First-principles data

According to r2SCAN+rVV10, monolayer WSSe (S side down) in contact with As (0001) has a unrelaxed work of separation of 0.268 J/m², a spacing of 3.371 Å, a work function of the contact of 4.350 eV and a change of vacuum level on adding the sheet of -0.665 eV.

According to DFT-r2SCAN, ThCu3Al2 (space group Cmmm) has a computed band gap with spin-orbit coupling of 0.00 eV.

According to DFT-r2SCAN, Ga7BN8 (space group Cm) (at 600 K) has a lattice thermal conductivity of 19 W/(m K), an isotopically pure lattice thermal conductivity of 19 W/(m K), a lattice thermal conductivity in 100 nm grains of 11 W/(m K), a lattice thermal diffusivity of 5.5 mm²/s, an isochoric heat capacity of 3.49 MJ/(m³ K) and a heat capacity weighted anharmonic linewidth percent of frequency of 1.4.

At the r2SCAN + spin-orbit coupling level, potassium tetrahydridozincate (K₂ZnH₄) (space group Pnma) shows a valence spin splitting of 0.00 meV, a valence spin splitting coefficient α of 0.00 eV Å, a conduction spin splitting of 0.00 meV and a conduction spin splitting coefficient α of 0.00 eV Å.